Simulation summary

crystal & symmetry & theory & highest polar longitudinal frequency [cm-1] \\
\hline
cesium magnesium chloride & P6$_3$/mmc & r²SCAN and r²SCAN+rVV10 & 357 \\